Computed values

Compound & Space group & Case & Method & Remark & Result \\
\hline
CuMn2Te4 & Fd-3m & - & r²SCAN & - & modulus of elasticity in shear 19 GPa; modulus of elasticity 50 GPa \\
BiSiTe3 & R-3 & N_{Te}, in the growth limit that most favours this defect & r²SCAN+rVV10 with HSE06 band edges & - & formation energy at the VBM for charge state 0 3.73 eV; formation energy at the VBM for charge state -1 3.75 eV \\
chalcopyrite AgInS2 & I-42d & - & r²SCAN & - & wavenumber ν̃ of the most intense IR line 273 1/cm; IR intensity of the most intense mode 382 km/mol; infrared intensity sum 1061 km/mol; highest polar longitudinal optical phonon frequency 344 1/cm \\
InGaZnO4 & P2/m & Al on Zn's site next to Mg on Zn's site, an ordered alloy & PBE0 & - & association energy ((Al_{Zn}–Mg_{Zn})^{+} from Al_{Zn}^{+} + Mg_{Zn}^{0}, isolated defects minus complex) 0.01 eV \\
Lu4B3C4 & P2/m & neutral Vac_{Lu} (5-fold site), vs. pure elements, 44 atoms/cell & PBEsol & - & E_f 5.87 eV \\
In3Se2S2 & C2/m & -1.5% (001) biaxial strain & PBEsol & - & lowest ω_opt(Γ) (< 0 if imaginary) 57.20 1/cm \\
C13H12N4O2 & P21/m & - & r²SCAN+rVV10 & - & average net Bader charge per C atom 0.41 e; average net Bader charge per H atom 0.11 e; average net Bader charge per O atom -1.19 e; average net Bader charge per N atom -1.05 e \\
Sr2Nb2O5N & P4/mmm & - & r²SCAN & - & real part of the dielectric function at 633 nm 2.3; Im(ε) at 633 nm 0.31 \\
KCrSnTe3 & P21/m & - & r²SCAN+rVV10 & - & magnetization M 0.00 μ_B/atom \\
Sn4SiS6 & Cc & - & r²SCAN+rVV10 & - & modulus of elasticity in shear 7 GPa; modulus of elasticity 18 GPa \\
Mg2HgO3 & P-6m2 & - & MACE-MPA-0 (machine-learned potential) & - & lowest ω_opt(Γ) (< 0 if imaginary) -161.0 1/cm \\
MgNbI4 & R-3m & - & rVV10 & - & lowest ω_opt(Γ) (< 0 if imaginary) 19.13 1/cm \\
C3H7NO2 & P-1 & at 1 gigapascals & HSE06+BSE & - & electron–hole binding energy of the lowest direct excitonic state 3.383 eV; photon energy of the first optically allowed exciton resonance 5.871 eV; index of refraction at 589 nm (excitons included) 1.623 \\
non-crystalline Al0.4286N0.1429O0.4286 & - & C_{O}, site-averaged, E_F at VBM, referenced to graphite and molecular O2 & r²SCAN & the same calculation in HSE06 failed its lab check in oxides; a learned potential made the glass & E_form for charge state +2 5.95 eV; E_form for charge state +1 7.11 eV; E_form for charge state 0 8.56 eV; E_form for charge state -1 10.36 eV; E_form for charge state -2 12.72 eV \\
Ti3GaN & P4/mbm & - & r²SCAN & - & saturation magnetization 0.066 T; DOS spin polarization at E_F 9 % \\
CrRuIrGa & F-43m & - & r²SCAN & - & B_0 252 GPa \\
Al4Sb3As & I-42m & temperature: 300 & Boltzmann equation in the hybrid HSE06 & - & average κ_L at 300 K (HSE06, BTE) 40.68 W m-1 K-1; lattice contribution to the thermal conductivity at 300 K, minimized over direction (Boltzmann equation, HSE06 hybrid functional) 37.64 W m-1 K-1; ratio of κ_L along the most conductive direction to that along the least conductive at 300 K (Boltzmann transport, HSE06) 1.12; average phonon linewidth as a percentage of frequency at 300 K from a BTE calculation at the HSE06 level 0.20 %; HSE06 BTE fraction of phonon thermal conductivity arising from intermode tunneling at 300 K 0.00 % \\
NaInSiF6 & P312 & - & r²SCAN & - & electron effective mass in the ab plane 0.85 mₑ; electron effective mass m_e* along the c direction 1.4 mₑ \\
Na2LiNpI6 & R3 & - & r²SCAN+rVV10 & - & energy of cohesion 3.15 eV/atom; mass per unit volume 4.71 g/cm3; formation energy E_f calculated with spin–orbit coupling (SOC) -1.358 eV/atom \\
Li7Ta11N16 & P2/m & - & r²SCAN & - & mass per unit volume 11.28 g/cm3; formation energy ΔE_cp relative to the most competing phases 37 meV per atom; energy of cohesion 6.42 eV/atom; N(E_F) 0.17 per eV per atom \\
gamma′-TaCo3 & - & - & rev-vdW-DF2 & - & DOS within ~0.4 eV of E_F 1.092 states/eV per atom \\
BaPtF6 & R-3m & - & r²SCAN shifted to the HSE06 gap & - & energy at which direct absorption first reaches 1 per micrometre 5.02 eV; calculated optical absorption onset relative to E_g 0.22 eV; energy at which direct absorption first reaches 10 per micrometre 7.16 eV; linear absorption coefficient (direct transitions, 589 nm) 0.00 per μm; ideal PCE at 0.5 μm absorber thickness (direct transitions only) 0.0 % \\
beta-SbO2 & - & - & r²SCAN & - & conduction-band effective mass 0.81 mₑ \\
WMo3Se4S4 & P3m1 & (0001) surface, ending in S over Mo, S and S, from the bulk band edges & r²SCAN+rVV10 & - & surface EA 4.72 eV \\
Mg6Ni5 & Immm & - & r²SCAN & - & Bader volume averaged over Mg sites 6.1 Å³; Bader volume averaged over Ni sites 25.6 Å³ \\
o-HfO2 & Pca21 & Au_{i}, in the growth limit that most favours this defect & r²SCAN with HSE06 band edges & further charges may be stable & formation energy at the VBM for charge state +4 0.69 eV; formation energy at the VBM for charge state +3 1.08 eV; formation energy at the VBM for charge state +2 2.71 eV; formation energy at the VBM for charge state +1 4.33 eV; formation energy at the VBM for charge state 0 7.88 eV; formation energy at the VBM for charge state -1 10.89 eV \\
BiGaTeO6 & P312 & (11-20) slab, outermost layer 2 O, subsurface O, from the bulk band edges & HSE06 & - & surface EA 3.98 eV \\
La4N2BrCl & P-6m2 & - & r²SCAN & - & formation energy from the elements -1.77 eV/atom \\
ordered In0.5Al0.5O & R-3m & temp. 600 K & r²SCAN & These force constants put the top of the spectrum at 704 cm⁻¹, where frozen waves give 798, so the fit is doubtful & frequency ω at which the normalized cumulative κ_L reaches 50% 112 1/cm; frequency ω at which the normalized cumulative κ_L reaches 90% 372 1/cm \\
FePdO4 & I41md & - & r²SCAN+U & - & real part of the dielectric function at 633 nm 7.4; Im(ε) at 633 nm 10 \\
cubic K3Bi & Fm-3m & - & r²SCAN + spin-orbit coupling & - & bandgap (r2SCAN, SOC included) 0.42 eV \\
MoW3O12 & Pm & - & HISS & - & Γ-point frequency of the computational cell's topmost phonon branch 1113 1/cm \\